When monoclinic RbTiSe2 [C2/c] is calculated with r2SCAN meta-GGA (remark: the magnetic order is undecided), the net moment per formula unit is 1.0 μB.

We ran r2SCAN meta-GGA on V2Ni3P2O14 [P-1] (remark: another spin order may be lower) and found that its net magnetic moment is 4.0 μB per formula unit.

We ran r2SCAN meta-GGA on Li3PtTl [R3m] and found that its magnetic moment per formula unit is 0.00 μB.

We ran r2SCAN meta-GGA on Th3Pt3Bi4 [I-43d] and found that its magnetic moment per formula unit is 0.00 μB.

When hexagonal Zr2BeB3 [P6/mmm] is calculated with r2SCAN meta-GGA, the net magnetic moment per f.u. is 0.00 Bohr magnetons.

When cubic Cs2GeCl6 (cesium hexachlorogermanate) [Fm-3m] is calculated with rev-vdW-DF2, the total moment μ_tot is 0.00 μB per formula unit.

We ran r2SCAN+rVV10 on hexagonal LiB (lithium monoboride) [P63/mmc] and found that its total spin moment is 0.00 μB/formula unit.

When elpasolite cesium sodium bismuth chloride is calculated with r2SCAN meta-GGA, the total magnetic moment per formula unit is 0.00 μB.

When tetragonal AgNiPS4 [I4/mcm] is calculated with r2SCAN+rVV10, the net magnetic moment per f.u. is 0.00 Bohr magnetons.

We ran r2SCAN meta-GGA on LiEr2Ni2 [P4/mbm] (remark: 4f moments left out) and found that its total spin moment per formula unit is 0.00 μB.

We ran r2SCAN meta-GGA on Mn3Al2Si4 [C2] (remark: the magnetic order is undecided) and found that its total spin moment is 0.97 μB/formula unit.

We ran r2SCAN+rVV10 on L12 triiron aluminide and found that its total magnetic moment per formula unit is 7.18 μB.

When Mg2FeNb2O8 [C2/c] is calculated with r2SCAN meta-GGA, the magnetic moment is 4.00 μB/formula unit.

We ran r2SCAN+rVV10 on tetragonal LaMgSb2 [P4/nmm] and found that its total spin moment per formula unit is 0.42 μB.

We ran TM on rhombohedral Hf4Ir2Co [R-3m] (remark: another spin order may be lower) and found that its total magnetic moment is 0.99 μB per formula unit.

When orthorhombic CsPtNiF6 [Imma] is calculated with r2SCAN meta-GGA (remark: another spin order may be lower), the magnetic moment is 1.75 μB per formula unit.